First-principles data

crystal	symmetry	functional	result
Sr3Ti2VO9	C2/m	r2SCAN+U shifted to the HSE06 gap	refractive index at long wavelengths 2.23; electronic permittivity 4.96; refractive index at 589 nm 2.32; birefringence at long wavelengths 0.036; birefringence at 589 nm 0.038; onset of direct absorption at 1 per μm 3.60 eV
RbB3H8	Cmcm	r2SCAN shifted to the HSE06 gap	refractive index at long wavelengths 1.61; electronic permittivity 2.58; refractive index at 589 nm 1.62; birefringence at long wavelengths 0.079; birefringence at 589 nm 0.085; Abbe number 49